Ca(OH)Cl in P63mc by HSE06+D3 -> formation energy -2.3 eV/atom
KSn in I41/acd, No. 142 by r2SCAN -> energy above the convex hull 0.0 meV atom⁻¹, energy of cohesion 2.43 eV/atom, mass density 3.42 g cm⁻³, energy of formation including the spin-orbit interaction -0.374 eV/atom
MnNi9Ga2 in P4/mmm, No. 123 by r2SCAN -> principal EFG component V_zz at the Mn site -0.03 ×10²¹ V/m², principal EFG component V_zz at the Ga site -0.06 ×10²¹ V/m², EFG asymmetry parameter η at the Ga site 0.00, unsigned quadrupole coupling constant (QCC) of Ga 0.257 MHz, Ga NQR frequency ν_NQR (highest line) 0.129 MHz
LaNiAgSi2 in P4/nmm by r2SCAN (remark: metallic, and in good metals electrons carry most of the heat) -> B/G 1.70, longitudinal acoustic velocity 5.50 km/s, shear-wave speed c_s 3.16 km/s, mean sound velocity v_m 3.51 km/s, T_D 400 K, lower limit of lattice thermal conductivity 0.97 W/(m K)
SrPd2Zn2 in I4/mmm, No. 139 by r2SCAN -> elastic stiffness C11 118 GPa, elastic stiffness C12 45.2 GPa, elastic stiffness C13 65.0 GPa, elastic stiffness C33 140 GPa, elastic stiffness C44 28.8 GPa, elastic stiffness C66 26.5 GPa
Ti3Ga2N in P4132, No. 213 by r2SCAN (remark: metallic, and in good metals electrons carry most of the heat) -> B/G 1.56, longitudinal acoustic velocity 7.14 km/s, shear-wave speed c_s 4.19 km/s, mean sound velocity v_m 4.65 km/s, T_D 584 K, lower limit of lattice thermal conductivity 1.5 W/(m K)
Sc3Zr13 in Amm2, No. 38 by r2SCAN -> ⟨V_Bader⟩(Sc) 14.2 Å³, ⟨V_Bader⟩(Zr) 25.6 Å³
FeCoNi4S8 in I-4m2, No. 119, point defect S_Ni⁰, 28-atom simulation cell by r2SCAN -> mean outward NN displacement Δr around the defect 0.080 Å, maximum host-atom displacement 0.089 Å